DFT results

crystal  space group  system  functional  remark  result  measured
Na3CeAc2S6  C2/m  -  r²SCAN+rVV10  -  average electron effective mass 7.10 m_e  -
rhombohedral Cr$_3$VS$_6$  R$\bar{3}$, rhombohedral  -  MACE-MPA-0 (machine-learned potential)  not the ground state  atomic volume 18 Å3/atom  -
SiCN glass (atomic ratio Si:C:N = 8:83:9, 2.609 g/cc)  -  -  r²SCAN+rVV10  a learned potential made the glass; this method failed its lab check; its conductivities tend to be low  harmonic (Allen-Feldman) thermal conductivity at 600 K 2.37 W/(m K)  -
hexagonal AlMgY$_3$S$_7$  P6$_3$, hexagonal  -  r2SCAN  -  centre of the most intense infrared absorption band 257 cm⁻¹; intensity of the strongest IR band 1044 km/mol; sum of infrared (IR) band intensities 6496 km/mol; largest ω$_{LO}$ among the polar modes 499 cm⁻¹  -
TaC(100)/1L-BiOBr junction  -  -  r²SCAN+rVV10 with HSE06 band edges  this method failed a lab check: a barrier's change between two contacts, against spectra  Φ$_{Bp}$ 3.685 eV  -
orthorhombic In$_4$Pt$_2$YCa  Amm2, orthorhombic  -  r2SCAN  -  product of resistivity and electron mean free path along the least favourable axis 19.4 ×10⁻¹⁶ Ω m²  -
hexagonal Fe$_3$Ta$_4$  P6/mmm, hexagonal  -  HSE06  -  magnetic moment 1.0 μB per atom  -
CsF3  R-3m  -  r2SCAN  -  formation energy relative to the convex hull 0.0 meV atom⁻¹; cohesive energy 2.41 eV atom⁻¹; density 4.09 g cm⁻³  -
cubic Zn$_4$Te$_3$O  P$\bar{4}$3m, cubic  -  SevenNet-0 (machine-learned potential)  without LO-TO splitting  highest Γ-point phonon frequency 259 cm⁻¹  -
trigonal Sn$_2$AuCo  P$\bar{3}$m1, trigonal  cobalt-site ruthenium, on 1 of 9 sublattice sites  PBEsol  -  mean density of states in a window of roughly ±0.4 eV centred on E$_F$ 0.589 states/eV per atom  -
Ge5Si4C3  Pm  -  SevenNet-0 (machine-learned potential)  -  frequency of the lowest Γ-point optical mode (negative values denote imaginary frequencies) 72.62 cm⁻¹  -
monoclinic NaFe$_3$S$_2$O$_{14}$H$_6$  C2, monoclinic  neutral oxygen vacancy defect, 4c site (0.1, 0.48, 0.4), under O-rich conditions  r²SCAN+U  -  formation enthalpy 3.0 eV  -
monoclinic RhNiW  C2/m, monoclinic  superlattice with a 2 + 2 repeat  r2SCAN  -  density 14.32 g cm⁻³; average distance from each atom to its closest neighbor 2.576 Å; cell parameter a 13.92 Å; lattice constant b 2.696 Å; cell parameter along the c axis 8.535 Å; angle β between the conventional lattice vectors a and c 90.02 deg  -
tetragonal SnAgK$_2$Br$_6$  I4/m, tetragonal  -  r²SCAN+rVV10  -  CIE L* 38; CIELAB red-green coordinate a* 7; CIE b* -9; chroma in the CIE L*a*b* colour space 12  -
trigonal VMoC$_2$  P$\bar{3}$m1, trigonal  (10$\bar{1}$0) face, 7.4 Å slab  PET-OMat-S (machine-learned potential)  -  specific surface energy 2.0 J/m2  -
β-AgMgSb  P4/nmm, tetragonal  -  CHGNet 0.3.0 (machine-learned potential)  -  frequency of the lowest Γ-point optical mode (negative values denote imaginary frequencies) 42.92 cm⁻¹  -
monoclinic GaAg$_3$Se$_3$  P2$_1$/c, monoclinic  -  r2SCAN  -  EFG tensor eigenvalue V$_{zz}$ for Ga -5.29 ×10²¹ V/m²; EFG asymmetry parameter η at the Ga site 0.37; Ga quadrupolar coupling constant C$_Q$ (absolute value) 21.9 MHz; highest-frequency Ga NQR line 11.2 MHz  -
monoclinic ThK$_2$Br$_6$  P2$_1$/c, monoclinic  -  r²SCAN+rVV10  -  Th quadrupolar coupling constant C$_Q$ (absolute value) 363 MHz; highest-frequency Th NQR line 103 MHz  -
rhombohedral VBSe$_3$  R$\bar{3}$, rhombohedral  -  r²SCAN+rVV10  -  Drude plasma frequency 1.76 eV; root-mean-square Fermi velocity 2.16 ×10⁵ m/s; ρ·λ 42.1 ×10⁻¹⁶ Ω m²; min. plasma freq. 1.51 eV; maximum Drude plasma frequency 2.16 eV; ρ × λ (best axis) 39.3 ×10⁻¹⁶ Ω m²  -
orthorhombic HgAu$_3$  Pmma, orthorhombic  -  r2SCAN  -  ΔE$_f$ 0.0 eV atom⁻¹  HgAu3 (phase not stated): formation enthalpy -2.5 kJ/mol
tetragonal PtEu$_2$BaO$_5$  P$\bar{4}$b2, tetragonal  -  r2SCAN  -  vibrational contribution to the free energy at 50 K 46 meV atom⁻¹; vibrational contribution to the free energy at 100 K 43 meV atom⁻¹; vibrational contribution to the free energy at 200 K 28 meV atom⁻¹; vibrational contribution to the free energy at 298 K 3 meV atom⁻¹; vibrational contribution to the free energy at 600 K -113 meV atom⁻¹; vibrational contribution to the free energy at 1000 K -323 meV atom⁻¹  -
MoSi$_2$(110) (I4/mmm)/LaCd(110) (Pm$\bar{3}$m) junction  -  -  r²SCAN+rVV10  -  work of separation 2.54 J/m2; minimum interfacial distance 2.75 Å; V$_{CPD}$ 0.876 eV  -
orthorhombic AlYLaSi  Amm2, orthorhombic  -  r2SCAN  -  d ln M/d ln V 2.17; hydrostatic bulk modulus 65.9 GPa  -
tetragonal AlNiSrSi$_2$  I$\bar{4}$m2, tetragonal  -  r2SCAN  -  EFG tensor eigenvalue V$_{zz}$ for Si 2.48 ×10²¹ V/m²; EFG asymmetry parameter η at the Si site 0.01  -
tetragonal Ga$_3$Ir$_2$Rh  P4/mmm, tetragonal  -  r2SCAN  -  bare Drude plasma energy 4.90 eV; lowest principal unscreened plasma frequency 4.67 eV; lowest bulk plasmon energy 19.84 eV; solar energy absorption of an opaque layer 47 %; light transmittance τ$_v$ of a 10 nm layer 28 %; width of the photon-energy range with hyperbolic dispersion 0.00 eV  -
monoclinic FeRbSe$_2$  C2/c, monoclinic  -  r2SCAN  -  calculated bandgap 1.1 eV  -
cubic ZnSrBaGe  F$\bar{4}$3m, cubic  -  r2SCAN  -  reflectance trough wavelength 610 nm; R at the reflectance dip 52 %  -
monoclinic BiLa$_2$Tl$_3$Te$_6$  C2/m, monoclinic  -  r²SCAN+rVV10  -  formation energy relative to the convex hull 13 meV atom⁻¹; cohesive energy 3.74 eV atom⁻¹; density 7.06 g cm⁻³; formation energy with SOC -0.928 eV atom⁻¹  -
orthorhombic CdHgTe$_2$  Pmn2$_1$, orthorhombic  -  r²SCAN+rVV10 and r²SCAN  -  highest electromechanical coupling k² in the thickness-shear mode 0.4 %; maximum e$_{31}$,f 0.16 C/m²; highest piezoelectric harvester figure of merit 0.2 GPa  -
NiAs-type AlP  -  aluminum-site sodium, on 1 of 24 sublattice sites  HSE06  doubtful  mean density of states in a window of roughly ±0.4 eV centred on E$_F$ 0.200 states/eV per atom  -
orthorhombic ZrO$_2$  Pca2$_1$, orthorhombic  zirconium-site lanthanum, in the growth limit that most favours this defect  r²SCAN with HSE06 band edges  -  midgap formation energy 0.77 eV  -
orthorhombic YBO$_3$  Pnma, orthorhombic  -  r2SCAN  -  frequency of the lowest Γ-point optical mode (negative values denote imaginary frequencies) -564.5 cm⁻¹; direction-averaged optical dielectric constant 3.675; direction-averaged n(0) 1.917  -